r2SCAN gives Zr2AgAl [Pmmm] a unit-cell volume (Z = 1) of 77.90 Å³ and a volume per atom of 19.48 Å³.

CHGNet 0.3.0 (machine-learned potential) gives H2PbAlO2F3 [P-1] a unit-cell volume (18 atoms) of 206.5 Å³.

vdW-DF-cx predicts that Ag1 Cl3 [R3̄m] (remark: doubtful: it relaxed to a cell whose proportions differ from the given one's by over 8%) has a unit-cell volume (hexagonal axes, 12 atoms) of 294.4 Å³.

r2SCAN gives C4 Ta1 Ti2 V1 [I4/mmm] a unit-cell volume of 161.8 Å³ and a number of atoms in the cell of 16.

r2SCAN predicts that rock-salt CsCl [Fm-3m] has a unit-cell volume of 343.5 Å³ and a number of formula units Z of 4.

HSE06 predicts that Cu2TlGaS4 [I-4] has a unit-cell volume (Z = 2) of 329.3 Å³.

PBEsol gives Ga1 In3 O8 Zn2 [R3̄m] a unit-cell volume (hexagonal axes) of 510.5 Å³ and a number of formula units Z of 3.

r2SCAN predicts that In1 La1 Ni1 [P6̄2m] has a unit-cell volume (9 atoms) of 201.2 Å³.

r2SCAN predicts that O4 Se1 Tl2 [Pnma] has a unit-cell volume (Z = 4) of 529.5 Å³ and a volume per atom of 18.91 Å³.

GFN1-xTB (tight binding) predicts that S3 Se1 W2 [P6̄m2] (remark: doubtful: it relaxed to a cell whose proportions differ from the given one's by over 8%) has a unit-cell volume of 209.3 Å³ and a number of formula units Z of 2.

r2SCAN predicts that Al1 Ga1 Se4 Zn1 [I4̄] has a unit-cell volume of 339.0 Å³ and a number of atoms in the cell of 14.

SevenNet-0 (machine-learned potential) predicts that NbSiC2 [P63mc] (remark: doubtful: it relaxed to a cell whose proportions differ from the given one's by over 8%) has a unit-cell volume (Z = 2) of 96.57 Å³ and a volume per atom of 12.07 Å³.

PBE predicts that O4 Ru1 W1 [Cmmm] has a unit-cell volume of 133.0 Å³ and a number of atoms in the cell of 12.

PET-OMat-S (machine-learned potential) gives Ni3Bi2Te2 [C2/m] a unit-cell volume (Z = 2) of 295.9 Å³.

r2SCAN predicts that Al2 Cu4 Zr1 [I4/mmm] has a unit-cell volume of 193.9 Å³ and a number of atoms in the cell of 14.

MACE-MPA-0 (machine-learned potential) predicts that S2 Se5 Sn7 [R3̄m] has a unit-cell volume (hexagonal axes, Z = 3) of 1131 Å³ and a volume per atom of 26.93 Å³.